DFT results

With r2SCAN with HSE06 band edges, we obtain for F on the Se site (FSe) in TlPt2Se3 (P-3m1) (in the growth limit that most favours this defect) a defect formation energy at mid-gap of 1.56 eV.

With r2SCAN with HSE06 band edges, we obtain for N vacancy in AlN (Fm-3m) (in the growth that favours it most) a defect formation energy at mid-gap of 2.04 eV.

Calculations on Mg on the Ga site (MgGa) in InGaAlSb3 (Imm2) (in the growth limit that most favours this defect) with r2SCAN+rVV10 with HSE06 band edges yield a defect formation energy at mid-gap of 0.25 eV.

With r2SCAN+rVV10 with HSE06 band edges, we obtain for Co on Cd's site in Ag2CdSiTe4 (I-42m) (in the growth that favours it most) a defect formation energy at mid-gap of 1.03 eV.

With r2SCAN+rVV10 with HSE06 band edges, we obtain for interstitial Cl in CdCON2H4Cl2 (P-1) (in equilibrium with the phases into which the crystal would decompose) a defect formation energy at mid-gap of 2.23 eV.

With r2SCAN with HSE06 band edges, we obtain for a S antisite on the Hg site (SHg) in ordered Mg0.75Hg0.25S (Pmn21) (in the growth limit that most favours this defect) a defect formation energy at mid-gap of 2.20 eV.

With r2SCAN+rVV10 with HSE06 band edges, we obtain for Sr vacancy in SrIn2S4 (Fddd) (site 8b at 0.12 0.12 0.62, in the growth that favours it most) (remark: further charges may be stable) a defect formation energy at mid-gap of 1.62 eV.

Calculations on Al vacancy in InAlSb2 (I-42d) (in the growth that favours it most) with r2SCAN+rVV10 with HSE06 band edges (remark: further charges may be stable) yield a defect formation energy at mid-gap of 1.90 eV.

Calculations on a Se antisite on the Cd site (SeCd) in ordered Cd0.25Zn0.75Se (Amm2) (in the growth limit that most favours this defect) with r2SCAN+rVV10 with HSE06 band edges (remark: further charges may be stable) yield a defect formation energy at mid-gap of 1.49 eV.

With r2SCAN with HSE06 band edges, we obtain for a N vacancy defect (VN) in ordered In0.5Al0.5N (Pna21) (Wyckoff 4a, (x, y, z) = (0.1, 0.15, 0.41), μ_i fixed by the compound's decomposition products) a defect formation energy at mid-gap of 1.86 eV.

Calculations on Mg on the Sb site (MgSb) in rhombohedral Sb2Te3 (in the growth limit that most favours this defect) with r2SCAN+rVV10 with HSE06 band edges yield a defect formation energy at mid-gap of -0.19 eV.

Calculations on N on the S site (NS) in 1T-PtS2 (P-3m1) (in the growth limit that most favours this defect) with r2SCAN+rVV10 with HSE06 band edges yield a defect formation energy at mid-gap of 3.75 eV.

Calculations on a Sr antisite on the Bi site (Sr_{Bi}) in Sr2BiV3O11 (P-1) (in the growth limit that most favours this defect) with r2SCAN with HSE06 band edges yield a defect formation energy at mid-gap of 0.48 eV.

With r2SCAN+rVV10 with HSE06 band edges, we obtain for Ni on the Ga site (NiGa) in AgGaTeSe (Cc) (in the growth limit that most favours this defect) a defect formation energy at mid-gap of 0.86 eV.

Calculations on Mg on the Er site (MgEr) in K3ErSi3O8(OH)2 (Pnma) (in the growth limit that most favours this defect) with r2SCAN with HSE06 band edges (remark: further charges may be stable) yield a defect formation energy at mid-gap of -0.05 eV.

Calculations on a Te self-interstitial (Te_{i}) in BiTeI (P21/m) (reservoirs: phases into which the host would decompose) with r2SCAN+rVV10 with HSE06 band edges (remark: further charges may be stable) yield a defect formation energy at mid-gap of 1.99 eV.

With r2SCAN with HSE06 band edges, we obtain for Be on B's site in Lu3B5O12 (Pmna) (site 8i at 0.2 0.47 0.85, in the growth that favours it most) (remark: further charges may be stable) a defect formation energy at mid-gap of -0.72 eV.

Calculations on Ge on As's site in BaAgAs (P63/mmc) (in the growth that favours it most) with r2SCAN+rVV10 with HSE06 band edges yield a defect formation energy at mid-gap of 0.07 eV.

Calculations on a Se antisite on the Te site (SeTe) in KAgHfTe2Se (P21/m) (2e (0.41, 0.25, 0.63), under optimal growth conditions for forming this defect) with r2SCAN+rVV10 with HSE06 band edges yield a defect formation energy at mid-gap of 0.00 eV.

Calculations on S on Se's site in ternary skutterudite Rh2Ge3Se3 (R-3) (site 18f at 0.02 0.19 0.33, in the growth that favours it most) with r2SCAN with HSE06 band edges yield a defect formation energy at mid-gap of 0.12 eV.

With r2SCAN with HSE06 band edges, we obtain for Mg on the Nd site (MgNd) in Nd(IO3)3 (P21/c) (reservoirs: phases into which the host would decompose) (remark: further charges may be stable) a defect formation energy at mid-gap of 1.21 eV.

Calculations on an In antisite on the Al site (InAl) in ordered In0.25Al0.75As (P-43m) (in the growth limit that most favours this defect) with r2SCAN with HSE06 band edges yield a defect formation energy at mid-gap of 0.03 eV.

Calculations on a Si vacancy defect (VSi) in NaSi (C2/c) (8f site at (0.06, 0.2, 0.69), most favorable growth conditions for the defect) with r2SCAN with HSE06 band edges yield a defect formation energy at mid-gap of 1.12 eV.

With r2SCAN with HSE06 band edges, we obtain for Zn on the Cu site (ZnCu) in LiCuO (I4/mmm) (in the growth limit that most favours this defect) a defect formation energy at mid-gap of 1.67 eV.